First-principles data

| Compound | Space group | Theory | Remark | Result |
|---|---|---|---|---|
| pyrite-type NiS<sub>2</sub> | - | optB88-vdW | in its own antiferromagnetic order | total magnetic moment per atom 0.00 μB/atom |
| InBa<sub>3</sub>Sb<sub>3</sub> | #62 | r2SCAN+rVV10 | - | electron density-of-states effective mass 0.43 m_e; effective density of states in the conduction band at 300 K 7e+18 cm^-3; CB1–CB2 separation 0.01 eV; effective hole mass 0.45 m_e; hole DOS effective mass 0.54 m_e; N<sub>V</sub> (300 K) 1e+19 cm^-3 |